DFT results

formula & symmetry & functional & remark & result \\
\hline
indium metal & Fm-3m & WC & - & cell volume V (4 atoms) 103.2 Å³ \\
VPd₅Cu₂ & I4/mmm & r2SCAN & - & cell volume (16 atoms) 222.4 Å³; volume per atom 13.90 Å³ \\
WSi & P4/nmm & PBE & - & volume of the unit cell (Z = 2) 57.00 Å³ \\
Mg₃MoAs₄ & Pmn2₁ & HISS+SOC & - & cell volume V (Z = 2) 414.2 Å³ \\
Na₂ZnSn₂S₆ & Fdd2 & r2SCAN & - & conventional cell volume (88 atoms) 2271 Å³ \\
chromium phosphorus tetrasulfide & C2/m & r²SCAN+rVV10 & - & unit cell volume (24 atoms) 486.0 Å³ \\
dicobalt carbide & Pnnm & r2SCAN & - & volume of the conventional unit cell (6 atoms) 54.06 Å³; volume per atom 9.010 Å³ \\
Ba₂SnTiO₆ & Fm-3m & PBE & - & unit cell volume (Z = 4) 548.8 Å³ \\
Os₄Al₃Si & P4/mmm & r2SCAN & - & unit cell volume 105.8 Å³; number of atoms in the cell 8 \\
Hf₂TiVN & P4/mmm & PBEsol & - & volume of the unit cell 77.41 Å³; number of formula units Z 1 \\
Ga₂AlPSb₂ & P3m1 & PET-OMat-S (machine-learned potential) & - & volume of the conventional unit cell 162.2 Å³; number of atoms in the cell 6 \\
ordered W₀.₅Mo₀.₅N & P-6m2 & PBE & - & conventional cell volume 41.17 Å³; number of atoms in the cell 4 \\
Cr5Ge3 & I4/mcm & PET-OMATPES (a learned potential that was trained on r²SCAN), at its own relaxed structure and not DFT's & - & cell volume V 446.4 Å³; number of atoms in the cell 32 \\
Sc₃Cu₄Si₄ & Immm & r2SCAN & - & unit-cell volume 328.0 Å³; number of atoms in the cell 22; volume per atom 14.91 Å³ \\
BaPdH & Cmcm & r2SCAN & - & cell volume V (12 atoms) 244.4 Å³; volume per atom 20.37 Å³ \\
In₃Ga₂P₃Sb₂ & F222 & PBEsol & doubtful: it relaxed to a cell whose proportions differ from the given one's by over 8% & unit cell volume 1063 Å³; number of formula units Z 4; volume per atom 26.59 Å³ \\
NaV4S8 & Cm & r2SCAN & - & unit-cell volume 541.8 Å³; number of atoms in the cell 26; volume per atom 20.84 Å³ \\
Zn₂SeTe & Pmn2₁ & Stillinger-Weber (force field) & - & volume of the unit cell 204.5 Å³; number of formula units Z 2 \\
Ba₄Zn₂AsP₃ & Cm & PBEsol & - & conventional cell volume 560.5 Å³; number of formula units Z 2 \\
LiEu₄B₃N₆ & Im-3m & r2SCAN & - & conventional cell volume 392.6 Å³; number of atoms in the cell 28 \\
merenskyite (palladium ditelluride) & - & PBEsol & - & volume of the unit cell 71.68 Å³; number of formula units Z 1 \\
Ge5SSeTe3 & Cm & PET-OMAD-S (machine-learned potential) & - & volume of the conventional unit cell 482.7 Å³; number of formula units Z 2 \\
caesium hexafluoroplatinate(IV) & Fm-3m & r2SCAN & - & unit-cell volume 731.6 Å³; number of formula units Z 4 \\
Ca₃Ni₃Zn₈ & Immm & r2SCAN & - & unit cell volume 475.4 Å³; number of formula units Z 2; volume per atom 16.98 Å³ \\
bismuth orthoarsenate & P2₁/c & r2SCAN & - & volume of the unit cell (24 atoms) 323.5 Å³ \\
ordered InSe₀.₅S₀.₅ & Pmn2₁ & PBE & - & unit cell volume 218.2 Å³; number of atoms in the cell 8; volume per atom 27.27 Å³ \\
ScPd₂AgGa₂ & P-3m1 & r²SCAN+D3(BJ) & - & cell volume 96.11 Å³; number of atoms in the cell 6 \\
TiInC & P4/nmm & r2SCAN & - & conventional cell volume (Z = 26) 1203 Å³ \\
ZrTaSiGe & Pmn21 & PBE & - & unit cell volume 141.0 Å³; number of formula units Z 2 \\
BaCa₄Cd & P4/mmm & PBEsol & - & volume of the conventional unit cell (Z = 1) 231.4 Å³ \\
MoN & R3m & PBEsol & - & volume of the unit cell (hexagonal axes) 117.6 Å³; number of atoms in the cell 12 \\
LiIBr₂ & P6₃/mmc & PBEsol & - & unit cell volume 242.6 Å³; number of atoms in the cell 8 \\